DFT results

Calculations on Pt₇Pd (space group Fm-3m, no. 225) with PET-OMat-S (machine-learned potential) yield a unit cell volume (32 atoms) of 498.0 Å³. With r2SCAN+rVV10, we obtain for Sr₄PSe₂Br (space group P2/m, no. 10) a unit cell volume (8 atoms) of 244.5 Å³. Calculations on La₂TeS (space group R-3m, no. 166) with optB88-vdW yield a unit cell volume (hexagonal axes) of 354.4 Å³ and a number of atoms in the cell of 12. Calculations on Sr4As2N (space group I4/mmm) with r²SCAN yield a conventional cell volume of 395.6 Å³, a number of formula units Z of 2 and a volume per atom of 28.26 Å³. With r2SCAN+SOC, we obtain for Ti₂RuAl (space group P3m1, no. 156) a conventional cell volume (Z = 1) of 62.95 Å³ and a volume per atom of 15.74 Å³. Calculations on CdZn₂I₅ (space group C2/m, no. 12) with r2SCAN+rVV10 yield a cell volume (Z = 4) of 1154 Å³. With PET-OMat-S (machine-learned potential), we obtain for wurtzite gallium(III) antimonide a unit cell volume (4 atoms) of 120.1 Å³. Calculations on aluminium nitride (AlN) (space group F-43m, no. 216) with GGA-PBEsol yield a unit cell volume (8 atoms) of 83.89 Å³ and a volume per atom of 10.49 Å³. With r2SCAN+D3(BJ), we obtain for SnPt2S2Se4 (space group P3m1) a cell volume V of 196.4 Å³ and a number of formula units Z of 1. With GFN1-xTB (tight binding), we obtain for GeSi11 (space group P3m1) a cell volume of 265.8 Å³, a number of atoms in the cell of 12 and a volume per atom of 22.15 Å³. With SevenNet-0 (machine-learned potential), we obtain for Sr₂CdO₃ (space group P-3m1, no. 164) a unit cell volume (6 atoms) of 96.96 Å³ and a volume per atom of 16.16 Å³. With r2SCANh, we obtain for coloradoite (mercuric telluride) a cell volume V of 281.1 Å³, a number of formula units Z of 4 and a volume per atom of 35.14 Å³.